compound & space group & functional & result \\
\hline
BaCu2SnSe4 & Ama2 & r²SCAN+rVV10 & mean phonon frequency (Ba) 83 cm-1; mean phonon frequency (Cu) 112 cm-1; mean phonon frequency (Sn) 141 cm-1; mean phonon frequency (Se) 141 cm-1 \\
Cd2Sn2SbP3 & C2 & r²SCAN+rVV10 & mean phonon frequency (Cd) 97 cm-1; mean phonon frequency (Sn) 132 cm-1; mean phonon frequency (Sb) 128 cm-1; mean phonon frequency (P) 276 cm-1 \\
stannite ZnCu$_{2}$GeTe$_{4}$ & - & r²SCAN+rVV10 & mean phonon frequency 132 cm-1; Debye temperature of the mean phonon frequency 252 K; widest phonon gap 18 cm-1; zero point energy 24.5 meV/atom; isochoric specific heat at 298 K 0.247 J/(g K) \\
tsumgallite (GaO$_{2}$H) & - & r²SCAN & mean phonon frequency (Ga) 235 cm-1; mean phonon frequency (O) 487 cm-1; mean phonon frequency (H) 1669 cm-1 \\
chalcopyrite ZnGeAs$_{2}$ & I$\bar{4}$2d & r²SCAN & mean phonon frequency (Zn) 152 cm-1; mean phonon frequency (Ge) 191 cm-1; mean phonon frequency (As) 182 cm-1 \\
rock salt InAs & - & r²SCAN & mean phonon frequency (In) 91 cm-1; mean phonon frequency (As) 109 cm-1 \\
YMoN3 & C2/c & r²SCAN & mean phonon frequency (Y) 165 cm-1; mean phonon frequency (Mo) 282 cm-1; mean phonon frequency (N) 506 cm-1 \\
orthorhombic Zn$_{2}$Dy & Imma & r²SCAN & mean phonon frequency (Dy) 88 cm-1; mean phonon frequency (Zn) 139 cm-1 \\
alpha-WB & - & r²SCAN & mean phonon frequency (W) 162 cm-1; mean phonon frequency (B) 576 cm-1 \\
Sr2Pt3O9 & I23 & r²SCAN & mean phonon frequency 358 cm-1; Debye temperature of the mean phonon frequency 686 K; widest phonon gap 37 cm-1; zero point energy 66.5 meV/atom; isochoric specific heat at 298 K 0.293 J/(g K) \\
monoclinic RuMgO$_{4}$ & P2/c & r²SCAN & mean phonon frequency (Mg) 299 cm-1; mean phonon frequency (Ru) 267 cm-1; mean phonon frequency (O) 450 cm-1 \\
pyrostilpnite (Ag$_{3}$SbS$_{3}$) & - & r²SCAN & mean phonon frequency (Ag) 75 cm-1; mean phonon frequency (Sb) 116 cm-1; mean phonon frequency (S) 228 cm-1 \\
scheelite-type VYO$_{4}$ & - & r²SCAN & mean phonon frequency (Y) 175 cm-1; mean phonon frequency (V) 406 cm-1; mean phonon frequency (O) 441 cm-1 \\
trigonal Au$_{3}$RbS$_{2}$ & P$\bar{3}$m1 & r²SCAN+rVV10 & mean phonon frequency (Rb) 56 cm-1; mean phonon frequency (Au) 72 cm-1; mean phonon frequency (S) 274 cm-1 \\
cubic Hf$_{4}$CN$_{3}$ & Pm$\bar{3}$m & r²SCAN & mean phonon frequency (Hf) 143 cm-1; mean phonon frequency (C) 587 cm-1; mean phonon frequency (N) 494 cm-1 \\
rhombohedral In$_{2}$Zn$_{3}$Te$_{6}$ & R3 & r²SCAN+rVV10 & mean phonon frequency (Zn) 132 cm-1; mean phonon frequency (In) 118 cm-1; mean phonon frequency (Te) 108 cm-1 \\